{"compound": "YIr2Al2", "space_group": "P4/nmm", "method": "r2SCAN", "average interband dielectric loss factor ε″ over the 800–2500 nm band": 28}
{"compound": "LiTbCu2P2", "space_group": "P-3m1", "method": "r2SCAN", "average interband dielectric loss factor ε″ over the 800–2500 nm band": 11}
{"compound": "TiNb5Sb2", "space_group": "P-4m2", "method": "r2SCAN", "average interband dielectric loss factor ε″ over the 800–2500 nm band": 46}
{"compound": "TiV3Fe4", "space_group": "P4/mmm", "method": "r2SCAN", "average interband dielectric loss factor ε″ over the 800–2500 nm band": 30}
{"compound": "BaRh3BAs", "space_group": "Cmcm", "method": "r2SCAN", "average interband dielectric loss factor ε″ over the 800–2500 nm band": 23}
{"compound": "La4Rh2I", "space_group": "R-3m", "method": "r²SCAN+rVV10", "average interband dielectric loss factor ε″ over the 800–2500 nm band": 26}
{"compound": "ScNbGe", "space_group": "P4/nmm", "method": "r2SCAN", "average interband dielectric loss factor ε″ over the 800–2500 nm band": 21}
{"compound": "Nb2BeB", "space_group": "Amm2", "method": "r2SCAN", "average interband dielectric loss factor ε″ over the 800–2500 nm band": 23}
{"compound": "Ba2Mg4Ga3Al", "space_group": "P-4m2", "method": "r2SCAN", "average interband dielectric loss factor ε″ over the 800–2500 nm band": 26}
{"compound": "CaMn2Ga9", "space_group": "P6/mmm", "method": "r2SCAN", "average interband dielectric loss factor ε″ over the 800–2500 nm band": 41}
{"compound": "Co2Ni2Rh", "space_group": "C2/m", "method": "r2SCAN", "average interband dielectric loss factor ε″ over the 800–2500 nm band": 57}
{"compound": "ScZr2Ga2", "space_group": "P4/mbm", "method": "r2SCAN", "average interband dielectric loss factor ε″ over the 800–2500 nm band": 37}